Computed values

According to r2SCAN, Hf₂PN (space group P6₃/mmc, #194) has a field gradient Vzz (Hf) of -2.77 ×10²¹ V/m², a field gradient's asymmetry (Hf) of 0.00, a quadrupole coupling size (Hf) of 226 MHz, a highest NQR line (Hf) of 48.4 MHz, a field gradient Vzz (P) of 0.62 ×10²¹ V/m² and a field gradient's asymmetry (P) of 0.00. At the r2SCAN level, a neutral N vacancy in GaAl3N4 (space group Pmn21) (site 4b at 0.24 0.66 0.38, N-rich) shows a unrelaxed formation energy of 5.95 eV and a change of net moment of 1 μB. At the r²SCAN+U level, CrTa₂O₆ (space group P2₁/c, #14) shows a field gradient Vzz (Cr) of 6.48 ×10²¹ V/m², a field gradient's asymmetry (Cr) of 0.69, a quadrupole coupling size (Cr) of 23.5 MHz, a highest NQR line (Cr) of 12.7 MHz, a field gradient Vzz (Ta) of 11.5 ×10²¹ V/m² and a field gradient's asymmetry (Ta) of 0.29. According to r2SCAN, Fe2Al3Si (space group Fd-3m) (remark: The state that began with all its spins parallel has lost its moments, and lies 39 meV per spin above this order in r2SCAN, which is far less than parallel spins do in the model. So its spins don't follow the model, and none of these values can be relied on) has a Neel temperature of 386 K, a mean field temperature of 577 K, a magnon bandwidth of 318 meV and a fastest magnon speed of 110 km/s. At the OFR2 level, Ti2RhPtGe2 (space group P-6m2) shows an energy of formation of -0.73 eV per atom. According to anisotropic Eliashberg theory in r²SCAN, NbPd₇ (space group C2/m, #12) (spin-orbit: if heavy) has a superconducting temperature by anisotropic Eliashberg theory in r2SCAN, with any correction for spin-orbit coupling of 0.0 K. At the PBEsol level, CaCdAl₈O₁₄ (space group C2, #5) (+1.5% uniaxial strain along [010], other dimensions held) shows a lowest optical phonon at the zone centre (negative if imaginary) of 56.47 cm⁻¹, a mean electronic relative permittivity of 2.986 and a long-wavelength refractive index (mean over directions) of 1.728. At the r²SCAN with HSE06 band edges level, a selenium substitutional on arsenic (Se_{As}) in MgCuAs (space group P4/nmm, #129) (remark: further charges may be stable) shows a transition level above valence band (+1/0) of 0.22 eV and a transition level below conduction band (+1/0) of 0.01 eV. According to PBEsol on HSE06 bands+SOC, ZnSiN₂ (zinc silicon nitride) (space group R3m, #160) (at 5 GPa) has an electron mobility at 300 K (mean over directions) of 568.1 cm²/(V s), an electron mobility at 300 K (in the basal plane) of 656.2 cm²/(V s), an electron mobility at 300 K (along c) of 391.9 cm²/(V s), a hole mobility at 300 K (mean over directions) of 56.26 cm²/(V s) and a hole mobility at 300 K (in the basal plane) of 77.82 cm²/(V s). According to HSE12, Mg₃Pd₄Ga₂ (space group P3̄m1, #164) (-1.2% biaxial strain in the (0001) plane) has a density of states within about 0.2 eV of the Fermi level of 0.277 states/eV per atom and a mean in-plane stress, positive in tension of -3.064 GPa. At the HSE06 level, K₂GdIrO₆ (space group Fm3̄m, #225) shows a computed band gap of 0.15 eV. At the MACE-MPA-0 (machine-learned potential) level, tetragonal zircon BiVO4 (space group I41/amd) (+0.8% uniaxial strain along [100]) shows a lowest optical phonon at the zone centre (negative if imaginary) of 66.89 cm⁻¹. According to r2SCAN, YScGe₂O₇ (space group C2, #5) has a field gradient Vzz (Ge) of 6.45 ×10²¹ V/m², a field gradient's asymmetry (Ge) of 0.34, a quadrupole coupling size (Ge) of 30.6 MHz and a highest NQR line (Ge) of 5.04 MHz. According to HSE06, Li₂AgNiCl₆ (space group P1, #1) has a sizes of the largest moments within atomic spheres (Ni) of 1.66 μB and a sizes of the largest moments within atomic spheres (Ag) of 0.39 μB. According to r2SCAN, Pb₂Sb₂O₇ (lead antimonate) (space group Fd3̄m, #227) has a states at the Fermi level per eV per atom of its element (Pb 6s) of 0.51, a states at the Fermi level per eV per atom of its element (Pb 6p) of 0.046, a states at the Fermi level per eV per atom of its element (Sb 5s) of 0.060, a states at the Fermi level per eV per atom of its element (Sb 5p) of 0.004 and a states at the Fermi level per eV per atom of its element (O 2p) of 0.38. At the rMGGAC level, C2H6Zn (space group P21/c) (at 3 GPa) shows a mean electron mass of 0.91 electron masses. At the r2SCAN level, MgLaPt (space group C2/m, #12) (at 2 GPa) shows a density of states within about 0.2 eV of the Fermi level of 0.624 states/eV per atom. According to HSE06, SrInClBr₂ (space group P2₁/m, #11) (+2.4% biaxial strain in the (001) plane, other dimensions held) has a computed smallest direct gap of 3.858 eV. According to r²SCAN+SOC, Na₃CeCl₇ (space group Cm, #8) has a valence spin splitting of 0.00 meV and a conduction spin splitting of 12 meV. At the r2SCAN level, FePt₂Cu (space group P4/mmm, #123) shows a density of 15.45 g/cm³, an energy above competing phases of 39 meV/atom, a cohesive energy of 5.27 eV/atom and a states at Fermi level of 0.52 per eV per atom. Experimentally, it has a density of 14.9 g/cm³ (tulameenite). At the r2SCAN level, Ag₃SnP₇ (space group P2₁/m, #11) shows an energy above hull of 0.0 meV/atom, a cohesive energy of 3.32 eV/atom, a density of 4.95 g/cm³ and a formation energy with spin-orbit coupling of -0.087 eV/atom. According to HSE06, corrected for spin-orbit coupling, HgSO₄ (mercuric sulfate) (space group Pmn2₁, #31) has an energy of formation of -1.06 eV per atom. In the lab, it shows a formation enthalpy of -166.6 kcal/mol (291 K). At the r2SCAN level, BaZrPt (space group P4/nmm) shows a mean Bader charge (Ba) of 1.02 e, a mean Bader charge (Zr) of 1.43 e and a mean Bader charge (Pt) of -2.44 e. At the PBEsol level, TiPdSi (space group P-62m) (remark: without LO-TO splitting) shows a top optical phonon of 376 cm⁻¹.